Computed values

formula	symmetry	theory	result
Pd3Ag2Ga	Cmmm	DFT-r2SCAN	occupation n_4p per Ga atom 2.1; Ga 4p-band center vs. E$_F$ (occupied states) -4.06 eV
LaMnAl$_{11}$O$_{19}$	P6$_3$mc	r²SCAN+U	occupation n_5d per La atom 1.1; La 5d-band center vs. VBM (occupied states) -3.87 eV; occupation n_4f per La atom 0.2; La 4f-band center vs. VBM (occupied states) -2.93 eV; occupation n_3d per Mn atom 5.2; Mn 3d-band center vs. VBM (occupied states) -1.99 eV